DFT results

When LiCuBe₆Al [P3m1] is calculated with r²SCAN, the mean atomic volume is 10 A^3/atom.

When BaNi₂Zn [R-3m] is calculated with r²SCAN, the electric field gradient V_zz at Ba is -14.5 ×10²¹ V/m², the η_Q(Ba) is 0.00, the modulus of the barium nuclear quadrupole coupling e²Qq/h is 82.8 MHz, the position of the highest-frequency peak in the barium NQR spectrum is 41.4 MHz, the electric field gradient V_zz at Ni is 4.20 ×10²¹ V/m² and the η_Q(Ni) is 0.00.

We ran r²SCAN on Nb₄Tc₂O₁₅ [P-1] and found that its largest local moment is 1.35 Bohr magnetons, its magnetisation μ_0M is 0.00 T and its min(E_non-FM) − E_FM is -131.7 meV per magnetic atom.

We ran PBEsol on S substituting for O (site 2 of 2) in Ba2CaRuO6 [I4/m] (1 in 18) (remark: not the ground state; doubtful) and found that its a is 5.946 angstrom, its c is 8.345 angstrom, its average distance from the dopant site to its nearest neighbor is 2.288 angstrom and its ΔV_atom/V_atom is 3.868 %.

When Ca₃Ge₂P₄ [P2₁/c] is calculated with HSE06 + SOC, the Seebeck coefficient S (undoped, DOS scattering, 900 K) is 217 μV/K.

We ran r²SCAN on LaCoIn₂ [Cmcm] and found that its La 5d electron count per atom (filled states) is 2.3, its occupied La 5d band center relative to the Fermi level is -2.78 eV, its La 4f electron count per atom (filled states) is 0.3, its occupied La 4f band center relative to the Fermi level is -1.71 eV, its Co 3d electron count per atom (filled states) is 8.0 and its occupied Co 3d band center relative to the Fermi level is -1.72 eV.

When Ca(AsF₆)₂ [I-42d] is calculated with r²SCAN, the C11 is 24.0 GPa, the C12 is 4.9 GPa, the C13 is 4.1 GPa, the C33 is 28.3 GPa, the C44 is 4.9 GPa and the C66 is 0.1 GPa.

When Ba(AsF₃)(AsF₆)₂ [P2₁2₁2₁] is calculated with r²SCAN, the hole effective mass along the b axis is 4.3 m₀.

When a tungsten substitutional on hafnium in amorphous O-Al-Hf (25 at.% Al and 12.5 at.% Hf, balance O) (⟨…⟩ over sites) is calculated with r²SCAN (remark: the same calculation in HSE06 failed its lab check; a learned potential made the glass), the double donor level (2+/+) above E_v is 1.93 eV, the donor level (+/0) above E_v is 2.78 eV and the acceptor ionization energy (0/-) is 3.82 eV.

When Cu₂O [Imma] is calculated with HSE06 + SOC, the intrinsic electrical conductivity divided by the relaxation time at 600 K is 0.0040 ×10¹⁸ per Ω m s and the intrinsic electrical conductivity divided by the relaxation time at 900 K is 0.10 ×10¹⁸ per Ω m s.

We ran r²SCAN+rVV10 on Sr2CaZn2Ge2 [R-3m] and found that its K_0 is 39 GPa.

When SnH₃Cl [Cmc2₁] is calculated with HSE06+D3, the mean atomic volume is 19 A^3/atom.